NaAcOTe in P4/nmm by r2SCAN+rVV10 → volume of the unit cell 202.2 Å³, number of formula units Z 2, volume per atom 25.28 Å³
SnGeSi6 in Amm2 by PET-OMat-S (machine-learned potential) → volume of the unit cell (16 atoms) 359.7 Å³
Li2CoAlO4 in P4122 by r2SCAN+U → volume of the unit cell (Z = 4) 252.8 Å³, volume per atom 7.900 Å³
KTlI2 in P-3m1 by PET-MAD-S 1.6 (machine-learned potential) → volume of the unit cell 177.1 Å³, number of formula units Z 1
W2S3Se in Imm2 by DFT-r2SCAN → volume of the unit cell 457.4 Å³, number of formula units Z 4
LaIr2GeSi in I4mm by DFT-HSE06 → volume of the unit cell 179.6 Å³, number of formula units Z 2
Sr4Ca2Pt3Li3 in P1 by DFT-PBEsol → volume of the unit cell 359.6 Å³, number of formula units Z 1, volume per atom 29.96 Å³
Fe7Co10SnGe2 in I4/mmm by DFT-r2SCAN → volume of the unit cell (40 atoms) 476.4 Å³